Simulation summary

According to RPBE, SiZr₂ (space group I4/mcm, No. 140) (remark: −2.63 eV and −2.46 eV on other faces) has an E_ads(Cl) from RPBE of -2.22 eV.